First-principles data

Q: What does r²SCAN give for Sc2ZrRh5B2 (P4/mbm, tetragonal)?
A: The plasma energy is 3.59 eV, the r.m.s. Fermi speed is 5.96 ×10⁵ m/s, the ρ0λ product is 23.4 ×10⁻¹⁶ Ω m², the minimum plasma frequency is 1.42 eV, the plasma frequency along the direction where it is highest is 5.89 eV and the resistivity–mean free path product along the best axis is 8.92 ×10⁻¹⁶ Ω m².

Task: estimate the r²SCAN result for NdMnGeH (P4/nmm, tetragonal).
Answer: plasma energy 0.28 eV, r.m.s. Fermi speed 1.98 ×10⁵ m/s, minimum plasma frequency 0.23 eV and plasma frequency along the direction where it is highest 0.31 eV